First-principles data

Compound, Symmetry, Case, Theory, Sommerfeld parameter γ [mJ/(mol K²)]
tetragonal NbZrSb, I4/mmm, -, PBEsol+DMFT, 4.071
orthorhombic CoRu3, Immm, -, PBEsol+DMFT, 52.64
hexagonal Mn3LaGe2, P63/mmc, "(10-10) surface, 7.0 Å thick", PBEsol+DMFT, 45.510
C15 V2Ta, Fd-3m, -, PBEsol+DMFT, 17.508
tetragonal Zn6Cu4PdNi, I4/mmm, -, PBEsol+DMFT, 9.58
tetragonal CoIr9Ru2, P4/mmm, -0.5% biaxial strain parallel to (100), PBEsol+DMFT, 27.54
tetragonal NiCo2W, I-4m2, "(100) surface, 3.5 Å thick", PBEsol+DMFT, 46.60
monoclinic Fe2La3Ge4, C2/m, +3.6% [100]/[010] shear strain, PBEsol+DMFT, 25.074
tetragonal CuTiSb, I4/mmm, "(001) surface, 13.4 Å thick", PBEsol+DMFT, 6.729
orthorhombic CoYSi2, Cmcm, -, PBEsol+DMFT, 4.408
orthorhombic MoNb2Ge6, C222, "(001) surface, 6.7 Å thick", PBEsol+DMFT, 17.757
MoZn6, Fm-3m, -, PBEsol+DMFT, 14.791
tetragonal Ni5Pd4, I4/mmm, -, PBEsol+DMFT, 183.42
cubic AlCr4Mo, F-43m, "+1.5% strain along the [110] axis, no transverse cell relaxation", PBEsol+DMFT, 11.046
tetragonal BiTi2Sc2Sb, I4mm, -, PBEsol+DMFT, 19.590
orthorhombic Ni2FeTa, Amm2, -, PBEsol+DMFT, 18.884
monoclinic Sn2Co2AgNi3, Pm, -, PBEsol+DMFT, 41.560
cubic V3NbC4, Pm-3m, -, PBEsol+DMFT, 12.104
cubic Mn4TiNb, F-43m, keeping the HfTiMn4 lattice, PBEsol+DMFT, 46.302
BaRu2C2, I4/mmm, on the lattice of BaFe2C2, PBEsol+DMFT, 8.635
tetragonal Cu2CoTi2, I4/mmm, -, PBEsol+DMFT, 17.735
LaYPd2, P4/mmm, on the lattice of LaYAg2, PBEsol+DMFT, 7.420
Ti2SiGe, Cmmm, -, PBEsol+DMFT, 6.312
tetragonal RhIr, P4/mmm, -, PBEsol+DMFT, 5.758
Li2NiO3, C2/m, "(010) surface, 12.6 Å film", PBEsol+DMFT, 17.286
tetragonal Fe2SrSe4, I4/m, "+2.4% (001) biaxial strain, out-of-plane dimension fixed", PBEsol+DMFT, 34.664
tetragonal WNb3Ta4, P4/mmm, -, PBEsol+DMFT, 25.104
CrTaC2, P4/mmm, "(110) surface, 6.5 Å film", PBEsol+DMFT, 18.812
monoclinic ordered Zr0.75Ti0.25CoGe, Pm, +1.6% uniaxial deformation along [100], PBEsol+DMFT, 6.624
tetragonal CoRu4V5, P4/mmm, -, PBEsol+DMFT, 70.59
monoclinic VNbHf2N4, Cm, -, PBEsol+DMFT, 7.520
cubic PtCr3N, Pm-3m, -, PBEsol+DMFT, 37.095